Task: estimate the r2SCAN meta-GGA result for CrAs2 [Pa-3].
Answer: cell volume (12 atoms) 226.7 Å³

Q: What does r2SCAN meta-GGA give for tetragonal InPt₆Si [P4/mmm, No. 123]?
A: The cell volume is 122.9 Å³ and the number of atoms in the cell is 8.